First-principles data

Within r2SCAN meta-GGA, orthorhombic Ta₅Ru₆Cu (space group Immm, No. 71) is found to have a unit cell volume of 364.6 Å³ and a number of atoms in the cell of 24. Within r2SCAN+rVV10, monoclinic Sc₂S₂Te (space group Cm, No. 8) is found to have a cell volume V of 236.3 Å³, a number of formula units Z of 2 and a volume per atom of 23.63 Å³. Zn5Se3Te2 (space group R3m) was studied in Stillinger-Weber (force field), where its volume of the conventional unit cell (hexagonal axes) equals 751.7 Å³, its number of formula units Z equals 3 and its volume per atom equals 25.06 Å³. Within DFT (PBEsol), CsSc2PaS4 (space group R-3m) is found to have a unit cell volume (hexagonal axes) of 510.5 Å³, a number of atoms in the cell of 24 and a volume per atom of 21.27 Å³. Within GAM, trigonal RbNaZn₂P₂ (space group P3̄m1, No. 164) is found to have a unit cell volume of 144.1 Å³, a number of formula units Z of 1 and a volume per atom of 24.01 Å³. monoclinic Ca₈Al₈O₁₉ (space group Cm, No. 8) was studied in HSE06 hybrid DFT, where its volume of the unit cell equals 808.5 Å³ and its number of formula units Z equals 2. Within HSE06+D3, rhombohedral YZnAsS (space group R3m, No. 160) is found to have a conventional cell volume (hexagonal axes) of 269.0 Å³ and a number of atoms in the cell of 12. tetragonal ordered Zr₂Ge₀.₅Si₀.₅ (space group I422, No. 97) was studied in HISS, where its unit cell volume (12 atoms) equals 234.3 Å³ and its volume per atom equals 19.52 Å³. trigonal Hf₂NbCN₂ (space group P3m1, No. 156) was studied in PET-OMat-S (machine-learned potential), where its volume of the unit cell (6 atoms) equals 70.23 Å³. Within r2SCAN-L, B20 CoSi (space group P213) is found to have a unit cell volume of 85.60 Å³ and a number of atoms in the cell of 8. La4V5Si4O22 (space group C2/m) was studied in r2SCAN meta-GGA, where its unit cell volume (Z = 2) equals 829.5 Å³. orthorhombic ZrSbAs (space group Pnma, No. 62) was studied in r2SCAN+rVV10, where its conventional cell volume equals 256.3 Å³ and its number of formula units Z equals 4. SrCaFeGeO6 (space group F-43m) was studied in CHGNet 0.3.0 (machine-learned potential), where its conventional cell volume (Z = 4) equals 463.3 Å³ and its volume per atom equals 11.58 Å³. Within MACE-MPA-0 (machine-learned potential), cubic Li₈S₃O (space group Pm3̄m, No. 221) is found to have a volume of the unit cell of 163.8 Å³ and a number of atoms in the cell of 12. Within MACE-MPA-0 (machine-learned potential), cubic CuNi₃ (space group Pm3̄m, No. 221) is found to have a cell volume (Z = 1) of 44.75 Å³. W5Al (space group Cmmm) was studied in r2SCAN meta-GGA, where its unit-cell volume equals 188.4 Å³ and its number of atoms in the cell equals 12.